According to r2SCAN, SrNi₄Ge₆ (I4̄2m) has an energy above hull of 122 meV/atom, a cohesive energy of 4.20 eV/atom, a states at Fermi level of 0.47 per eV per atom, an unenhanced Sommerfeld coefficient of 12.1 mJ/(mol K²) and a density of 7.10 g/cm³. According to PBEsol+DMFT, Ta₂FeCoNi₄ (Cmmm) has an electronic heat capacity coefficient γ of 54.608 mJ/(mol K²). At the r²SCAN+rVV10 level, amorphous Sn40Zn29Al18Ga13 oxide (remark: a learned potential made the glass) shows a vibrational entropy at 300 K of 2.32 k_B per atom and a zero-point energy of 70.4 meV/atom. According to r2SCAN, Cu₅Zn₈ with Pd substituted for 5 of the 10 Cu atoms and Pb for 5 of the 16 Zn atoms (remark: it fails the test of stability) has a volume change on forming from the elements of -4.30 %, a heat of formation of -0.1031 eV/atom and an energy above competing phases of 0.1771 eV/atom. According to r2SCAN, AgMgRuF₆ (P3̄1c) has a vibrational entropy (50 K) of 27.0 J/(mol K), a vibrational entropy (100 K) of 75.6 J/(mol K), a vibrational entropy (200 K) of 164.7 J/(mol K), a vibrational entropy (298 K) of 235.8 J/(mol K), a vibrational entropy (600 K) of 378.9 J/(mol K) and a vibrational entropy (1000 K) of 490.5 J/(mol K). According to PBEsol+DMFT, La₂RuGaSb (P4/mmm) has an electronic heat capacity coefficient γ of 4.905 mJ/(mol K²). At the PBEsol+DMFT level, FeAlSn (I4mm) (under biaxial strain of +0.75% in the (001) plane) shows an electronic heat capacity coefficient γ of 33.93 mJ/(mol K²). At the r2SCAN level, Mg₄Pd₅Au₄ (I4/m) shows an energy above hull of 56 meV/atom, a cohesive energy of 3.69 eV/atom, a states at Fermi level of 0.33 per eV per atom, an unenhanced Sommerfeld coefficient of 10.0 mJ/(mol K²), a density of 11.21 g/cm³ and a formation energy with spin-orbit coupling of -0.535 eV/atom.